## NiCu8 (space group I4/mmm)
r2SCAN meta-GGA results
bulk modulus: 171 GPa

## WMoRh2 (space group Pmm2)
r2SCAN meta-GGA results
bulk modulus: 300 GPa

## YHfZn17 (space group R3m)
r2SCAN meta-GGA results
bulk modulus: 104 GPa

## Hf3VGa2N2 (space group P3m1)
r2SCAN meta-GGA results
bulk modulus: 164 GPa

## SrTa3Se6 (space group P63/mcm)
r2SCAN+rVV10 results
bulk modulus: 61 GPa

## MgGa2SiN4 (space group I-42m)
r2SCAN meta-GGA results
bulk modulus: 194 GPa

## Y3ZrNi8 (space group R3m)
r2SCAN meta-GGA results
bulk modulus: 140 GPa

## BeMnSe2 (space group I-42d)
SevenNet-0 (machine-learned potential) results
bulk modulus: 57 GPa

## Sr5Al2As6 (space group Pbam)
r2SCAN+rVV10 results
bulk modulus: 50 GPa

## SrCa4Au2 (space group P2_1/m)
DFT (PBEsol) results
bulk modulus: 29 GPa

## monoclinic double perovskite La2MgHfO6
r2SCAN meta-GGA results
bulk modulus: 151 GPa

## InB3N4 (space group Cm)
DFT (PBEsol) results
bulk modulus: 221 GPa